Computed values

Within r2SCAN meta-GGA, Ti5Ga2C3 (space group R-3m) is found to have a formation energy of -0.9 eV/atom.

Within r2SCAN meta-GGA, AuGaSn2 (space group R3m) is found to have a formation energy of 0.0 eV/atom.

Within r2SCAN meta-GGA, ordered CaGa$_{0.5}$Al$_{0.5}$ (space group Cmcm) is found to have a formation energy of -0.4 eV/atom.

Within r2SCAN meta-GGA, kotulskite (PdTe) is found to have a formation energy of -0.4 eV/atom. Experimentally, it has a formation enthalpy of -39 kJ/mol, or -0.2 eV/atom (298 K).

Within r2SCAN meta-GGA, MgCu$_{6}$Zn$_{5}$ (space group Cmmm) is found to have a formation energy of -0.1 eV/atom.

Na$_{4}$SiCN$_{4}$ (space group C2/m) was studied in DFT (PBEsol), where its formation energy equals -0.3 eV/atom.

Rb$_{3}$Sr$_{2}$PtO$_{6}$ (space group C2/m) was studied in r2SCAN meta-GGA, where its formation energy equals -1.7 eV/atom.

Pt$_{5}$AlP (space group P4/mmm) was studied in rSCAN (remark: doubtful: it includes the strain energy of another functional's geometry), where its formation energy equals -0.7 eV/atom.

Within r2SCAN+U, MnFeSbO$_{6}$ (space group P4$_{2}$nm) is found to have a formation energy of -1.7 eV/atom.

Within r2SCAN+rVV10, K2YSbSe4 (space group P2/m) is found to have a formation energy of -1.4 eV/atom.

InTi2(PO4)3 (space group R-3c) was studied in r2SCAN+U, where its formation energy equals -2.7 eV/atom.

HoAlO$_{3}$ perovskite was studied in r2SCAN meta-GGA, where its formation energy equals -3.7 eV/atom.